| Crystal | Symmetry | Case | Theory | Donor level of interstitial hydrogen below the conduction-band minimum [eV] | Acceptor ionization energy ΔE_A from the valence band edge [eV] | Distance of the deepest charge transition level from the closer band edge [eV] |
|---|---|---|---|---|---|---|
| K2ThS3 | C2/m | interstitial H | r2SCAN+rVV10, against HSE06's band edges | 1.60 | 2.37 | 1.60 |
| monoclinic GaInS₃ | Cc | Hᵢ | r2SCAN, against HSE06's band edges | 0.39 | 2.69 | 0.39 |